Computed values

r²SCAN gives magnesium nitride [No. 167] an electron Fröhlich coupling constant of 0.606, an electron polaron binding energy of 48 meV, a polaron mass for electrons of 0.23 m_0, a valence-band Fröhlich constant of 1.46, a polaron binding energy Ep (holes) of 119 meV and an effective LO phonon energy ħω_LO of 78 meV. r²SCAN+rVV10 and r²SCAN gives Mg(H2PO4)2·2H2O [No. 14] an electron Fröhlich coupling constant of 2.18, an electron polaron binding energy of 192 meV, a polaron mass for electrons of 0.76 m_0, a valence-band Fröhlich constant of 11.9 and an effective LO phonon energy ħω_LO of 86 meV. r²SCAN predicts that cubic thorium dioxide has an electron Fröhlich coupling constant of 3.66, an electron polaron binding energy of 276 meV, a valence-band Fröhlich constant of 2.73, a polaron binding energy Ep (holes) of 202 meV, a m* (hole polaron) of 2.3 m_0 and an effective LO phonon energy ħω_LO of 71 meV. r²SCAN+rVV10 and r²SCAN gives Ag2IF·H2O [No. 4] an electron Fröhlich coupling constant of 1.42, an electron polaron binding energy of 35 meV, a polaron mass for electrons of 0.34 m_0, a valence-band Fröhlich constant of 2.77, a polaron binding energy Ep (holes) of 71 meV and an effective LO phonon energy ħω_LO of 24 meV. r²SCAN predicts that ZnCa2P2 [No. 36] has an electron Fröhlich coupling constant of 0.746, an electron polaron binding energy of 29 meV, a polaron mass for electrons of 0.43 m_0, a valence-band Fröhlich constant of 0.796, a polaron binding energy Ep (holes) of 31 meV and a m* (hole polaron) of 0.53 m_0. r²SCAN gives niobium pentoxide [No. 19] an electron Fröhlich coupling constant of 6.11 and an effective LO phonon energy ħω_LO of 81 meV. r²SCAN predicts that Rb3SiF7 [No. 127] has an electron Fröhlich coupling constant of 5.54 and an effective LO phonon energy ħω_LO of 31 meV. r²SCAN predicts that SrCaF4 [I41/amd] has an electron Fröhlich coupling constant of 3.79, an electron polaron binding energy of 211 meV, a polaron mass for electrons of 1.3 m_0 and an effective LO phonon energy ħω_LO of 53 meV.